Calculated properties

Within r2SCAN, LaPtCrO6 in P-31c (remark: has imaginary modes) is found to have a largest imaginary phonon frequency of -26 cm^-1.